DFT results

G₀W₀@PBEsol run on MnCo2Ni (Fm-3m) finished: G0W0/PBEsol hot-electron lifetime at 2 eV = 3.0 fs, inelastic mean free path λ for electrons at 2 eV from one-shot GW with a PBEsol starting point = 0.8 nm, inelastic mean free path λ for electrons at 5 eV from one-shot GW with a PBEsol starting point = 1.1 nm, G0W0/PBEsol hot-hole lifetime at 2 eV = 1.9 fs, hole inelastic mean free path at 2 eV (G0W0 on top of PBEsol) = 0.4 nm, majority-to-minority electron IMFP ratio λ↑/λ↓ at 2 eV from G₀W₀ with a PBEsol starting point = 23.3
G₀W₀@PBEsol run on PtCo₃Fe₈ (I4/mmm, tetragonal), start: PBEsol finished: G0W0/PBEsol hot-electron lifetime at 2 eV = 3.2 fs, inelastic mean free path λ for electrons at 2 eV from one-shot GW with a PBEsol starting point = 1.0 nm, G0W0/PBEsol hot-hole lifetime at 2 eV = 4.7 fs, hole inelastic mean free path at 2 eV (G0W0 on top of PBEsol) = 0.6 nm, inelastic mean free path λ for electrons at 5 eV from one-shot GW with a PBEsol starting point = 1.1 nm, majority-to-minority electron IMFP ratio λ↑/λ↓ at 2 eV from G₀W₀ with a PBEsol starting point = 29.6